| crystal | symmetry | theory | calculated band gap [eV] |
|---|---|---|---|
| C5 Hf1 Ta2 Ti1 V1 | #6 | hybrid DFT (HSE06) | 0.00 |
| Ba2 N1 O3 Ta1 | #71 | hybrid DFT (HSE06) | 1.89 |
| Ga4 In2 S3 Se2 Te1 | #8 | HSE06+D3 | 1.99 |
| LiBiBr4 | C2/m | hybrid DFT (HSE06) | 3.02 |